First-principles data

Calculations on tetragonal Rb$_{2}$VBr$_{4}$Cl$_{2}$ (No. 139) with r²SCAN+U+rVV10 yield a cell volume V of 528.7 Å³ and a number of formula units Z of 2.
With r²SCAN, we obtain for La2O3 (R-3) a cell volume V (hexagonal axes, 60 atoms) of 1108 Å³.
Calculations on orthorhombic Ag$_{2}$CdSiS$_{2}$Se$_{2}$ (No. 42) with GGA-PBEsol yield a cell volume V of 741.8 Å³ and a number of atoms in the cell of 32.
With GGA-PBE, we obtain for NaCrO2 (C2/m) a cell volume V (8 atoms) of 83.29 Å³ and a volume per atom of 10.41 Å³.
With HSE06, we obtain for Pb3TeO4I2 (Amm2) a cell volume V of 454.7 Å³ and a number of formula units Z of 2.
With GGA-PBEsol, we obtain for Au3Ge (P63/mmc) a cell volume V of 138.5 Å³ and a number of atoms in the cell of 8.
Calculations on trigonal ScInAlN$_{3}$ (No. 156) with LDA yield a cell volume V (6 atoms) of 62.34 Å³.
Calculations on tetragonal Fr$_{4}$BiSbCl$_{12}$ (No. 123) with r²SCAN+rVV10 yield a cell volume V of 580.3 Å³ and a number of atoms in the cell of 18.